{"compound": "corundum-type Ti2O3", "space_group": "R-3c", "system": "Nb_Ti, site fraction 1/16", "method": "r2SCAN+D3(BJ)-ATM", "electronic density of states near the Fermi level (within about 0.4 eV) [states/eV per atom]": 0.528}
{"compound": "L21 Ru2TiGe", "method": "PBE", "E_f [eV atom⁻¹]": -0.68}
{"compound": "tetragonal Hf2Ge", "space_group": "I4/mcm", "method": "r²SCAN", "intensity reflection coefficient at 450 nm [%]": 44, "intensity reflection coefficient at 550 nm [%]": 44, "intensity reflection coefficient at 633 nm [%]": 47, "intensity reflection coefficient at 650 nm [%]": 47}
{"compound": "NbRu3O8", "space_group": "C2/m", "system": "+1% biaxial strain in the (001) plane", "method": "PBEsol", "electronic density of states near the Fermi level (within about 0.4 eV) [states/eV per atom]": 0.704, "strain energy per atom [meV per atom]": 1.276, "mean in-plane stress σ_∥ (positive = tensile) [GPa]": 2.169}
{"compound": "Ba2CuTaTe5", "space_group": "C2/m", "method": "r²SCAN", "atomic volume [A^3/atom]": 34.4}
{"compound": "trigonal LiMn3S4F2", "space_group": "P-3m1", "system": "under uniaxial strain of -1% in the [11-20] direction", "method": "r2SCAN+rVV10", "lowest q = 0 optical phonon frequency ν_opt (minus sign if imaginary) [cm-1]": 30.50}
{"compound": "orthorhombic MgZnO2", "space_group": "Pmmn", "method": "PBEsol on HSE06 bands+SOC", "directionally averaged electron mobility at 300 K [cm²/Vs]": 238.9, "mean μ_e in the strained plane at 300 K [cm²/Vs]": 252.0, "300 K electron mobility, perpendicular to the plane of strain [cm²/Vs]": 212.7}
{"compound": "B2 PdAl", "space_group": "Pm-3m", "method": "r²SCAN", "net magnetic moment μ [μB per atom]": 0.00}
{"compound": "tetragonal Ba2HfS2Te2", "space_group": "I4/mmm", "method": "SevenNet-l3i5 (machine-learned potential)", "incompressibility [GPa]": 41}
{"compound": "triclinic C10H4I2O3", "space_group": "P-1", "method": "r2SCAN+rVV10", "elastic tensor component C24 [GPa]": -2.9, "elastic tensor component C25 [GPa]": -2.7, "elastic tensor component C26 [GPa]": -5.5, "elastic tensor component C34 [GPa]": -0.2, "elastic tensor component C35 [GPa]": -10.8, "elastic tensor component C36 [GPa]": 0.8}
{"compound": "monoclinic CdMgZnSSe2", "space_group": "Cc", "method": "PBEsol", "lowest q = 0 optical phonon frequency ν_opt (minus sign if imaginary) [cm-1]": 45.75, "mean electronic dielectric constant ε_∞": 6.061, "polarization-averaged long-wavelength refractive index": 2.462}
{"compound": "Ba5CuC2O2", "space_group": "Immm", "method": "r²SCAN", "remark": "the magnetic order is undecided", "largest site-resolved magnetic moment [μ_B]": 0.03, "saturation magnetic polarisation J_s [T]": 0.02, "unsigned degree of spin polarisation at E_F [%]": 2}